DFT results

Task: estimate the optB88-vdW result for CdHg3Te4 (cadmium mercury telluride) [I-42m].
Answer: conventional cell volume 582.9 Å³ and number of formula units Z 2

Q: What does r2SCAN+rVV10 give for Cs2CeI4Br2 [C2/m]?
A: The cell volume V (Z = 2) is 772.7 Å³ and the volume per atom is 42.93 Å³.

Q: What does PBE+U give for Li3Mn4NiO8 (lithium manganese nickel oxide) [C2/m]?
A: The unit-cell volume (Z = 2) is 308.8 Å³.

Q: What does r2SCAN+rVV10 give for MoTiSe3Te [Cm]?
A: The volume of the conventional unit cell (Z = 2) is 270.5 Å³ and the volume per atom is 22.54 Å³.

Q: What does r2SCAN+U give for Fe2GeO5 [Pbam]?
A: The volume of the unit cell is 399.4 Å³, the number of formula units Z is 4 and the volume per atom is 12.48 Å³.

Q: What does r²SCAN give for Co2Pt3Cu intermetallic [P4/mmm]?
A: The volume of the conventional unit cell is 80.27 Å³ and the number of atoms in the cell is 6.

Task: estimate the GGA-PBEsol result for TiVMoN3 [P3m1].
Answer: unit-cell volume (6 atoms) 55.17 Å³

Q: What does HSE give for NiCuAl intermetallic [Imma]?
A: The cell volume is 151.2 Å³, the number of formula units Z is 4 and the volume per atom is 12.60 Å³.